Computed values

| crystal | theory | remark | result |
|---|---|---|---|
| P-3m1 MgBe2N2(10-11) on F-43m InP(100) | r2SCAN+rVV10 | - | work of separation 0.683 J/m²; shortest nearest-neighbour distance across the interface 2.36 Å; dipole potential step across the interface -1.05 eV |
| Cd₂GeAs₄ (100) with a Bi₂O₂S (110) overlayer | r2SCAN+rVV10 | - | work of separation 0.62 J/m²; shortest nearest-neighbour distance across the interface 2.19 Å; dipole potential step across the interface -0.92 eV |
| V₆Si₅ (010) with a Re (0001) overlayer | r2SCAN+rVV10 | - | work of separation 4.87 J/m²; shortest nearest-neighbour distance across the interface 2.38 Å; work function difference (Re minus V₆Si₅) 0.251 eV |
| ZnSiAs₂ (110) with a Cu₃Al (001) overlayer | r2SCAN+rVV10 | this method failed a lab check: work of separation | work of separation 1.47 J/m² |
| film of Nb (110) on TaN-terminated ε-TaN-type TaN (112̄1) | r2SCAN+rVV10 | this method failed its lab check | work of separation 3.93 J/m²; work of adhesion (limited to the metal's work of cohesion) 3.93 J/m²; contact angle θ 54 degrees |
| WS₂ (0001) with a XeF₄ (102̄) overlayer | r2SCAN+rVV10 | - | work of separation 0.170 J/m²; shortest nearest-neighbour distance across the interface 3.00 Å; dipole potential step across the interface 0.247 eV |
| LuNiSb (100) with a TiN (100) overlayer, coincidence cell 4 | r2SCAN+rVV10 | this method failed a lab check: work of separation | work of separation 1.51 J/m² |
| AgAlO₂ (101̄0) with an AlAs (110) overlayer | r2SCAN+rVV10 | - | work of separation 1.02 J/m²; shortest nearest-neighbour distance across the interface 1.82 Å; dipole potential step across the interface 0.846 eV |